## TiCu2Te3 (C2/m, #12)
PBE results
unit cell volume: 574.8 Å³
number of formula units Z: 4

## CsGeI2Br (Fmmm, #69)
PET-OMat-S (machine-learned potential) results
cell volume V: 1640 Å³
number of formula units Z: 8

## NbSn2TiSe3S5 (Pm, #6)
rev-vdW-DF2 results
unit cell volume: 275.6 Å³
number of atoms in the cell: 12

## Li2RbCsBr4 (Imm2, #44)
PET-OMAD-S (machine-learned potential) results
cell volume V: 508.9 Å³
number of formula units Z: 2

## TaScSr2O6 (Amm2, #38)
PBEsol results
unit cell volume: 264.3 Å³
number of formula units Z: 2
volume per atom: 13.22 Å³

## RhAsSe (P2_13, #198)
AM05 results
cell volume V (12 atoms): 211.4 Å³

## barite-type CrBaO4
r2SCAN+rVV10 results
unit cell volume (Z = 4): 361.4 Å³

## Ta3Si2 (P4/mbm)
r2SCAN results
cell volume V: 156.5 Å³
number of formula units Z: 2

## InRu2W (P4/mmm, #123)
optB86b-vdW results
unit cell volume: 62.90 Å³
number of formula units Z: 1
volume per atom: 15.73 Å³

## Fe2YLaCSi2 (Cm, #8)
HSE06 results
unit cell volume (14 atoms): 226.7 Å³

## Pt2RhSc (C2/m, #12)
r2SCAN results
conventional cell volume: 123.1 Å³
number of atoms in the cell: 8

## GaCaGe (P6_3/mmc, #194)
r2SCAN results
cell volume V: 265.7 Å³
number of atoms in the cell: 12
volume per atom: 22.14 Å³

## Ti2AgLaO6 (R32, #155)
HSE06 results
unit cell volume (hexagonal axes): 346.8 Å³
number of formula units Z: 3
volume per atom: 11.56 Å³

## Sr3Mn2O7H2 (C2, #5)
r2SCAN+U+rVV10 results
volume of the unit cell: 327.0 Å³
number of formula units Z: 2

## CaLaZnIn (F-43m)
PBEsol results
unit-cell volume (Z = 4): 428.9 Å³

## Al5GaSb6 (P3m1, #156)
r2SCAN results
conventional cell volume (Z = 1): 353.4 Å³

## Ag4WO4 (I4/mmm)
r2SCAN results
volume of the conventional unit cell: 255.6 Å³
number of atoms in the cell: 18

## InBr2 (Pnna, #52)
r2SCANh results
volume of the unit cell: 875.3 Å³
number of atoms in the cell: 24
volume per atom: 36.47 Å³

## Sb4SeS5 (P2_1/m, #11)
PET-OMat-S+D3(BJ) (machine-learned potential) results
unit-cell volume: 478.5 Å³
number of atoms in the cell: 20

## TlSbF6 (C2/m)
PBEsol results
cell volume: 311.0 Å³
number of formula units Z: 2
volume per atom: 19.44 Å³

## GaAlN2 (Pmc21)
LDA results
unit-cell volume: 85.48 Å³
number of formula units Z: 2

## C16H18O4 (P2_1/c, #14)
r2SCAN+rVV10 results
cell volume V: 655.1 Å³
number of formula units Z: 2

## NiFeP2S6 (C2, #5)
vdW-DF-cx results
unit cell volume: 367.4 Å³
number of atoms in the cell: 20

## Ga4Sb3As (P-43m, #215)
PBE results
unit cell volume: 227.2 Å³
number of atoms in the cell: 8
volume per atom: 28.40 Å³

## Cs2PdH6 (Fm-3m)
SCAN+rVV10 results
volume of the conventional unit cell: 704.2 Å³
number of formula units Z: 4
volume per atom: 19.56 Å³

## PbZnSeTe (R3m)
PBE results
cell volume V (hexagonal axes): 364.5 Å³
number of atoms in the cell: 12

## CoIr2 (P-3m1)
PBEsol results
conventional cell volume: 39.02 Å³
number of atoms in the cell: 3

## Ag4Pt3Cu2 (Imm2, #44)
r2SCAN results
conventional cell volume: 276.3 Å³
number of atoms in the cell: 18

## Fe2VS4 (Cm, #8)
BLYP results
remark: doubtful: a missing or small moment may come from starting with too little spin, or none
cell volume V (Z = 2): 212.7 Å³

## Ir2FrB2 (I4/mmm, #139)
r2SCAN+rVV10 results
volume of the conventional unit cell: 208.4 Å³
number of formula units Z: 2

## W3Ag (Fm-3m, #225)
EAM (force field) results
unit cell volume (Z = 4): 266.3 Å³

## Ni2Rh3Ru (C2/m, #12)
PBEsol results
volume of the conventional unit cell: 150.8 Å³
number of formula units Z: 2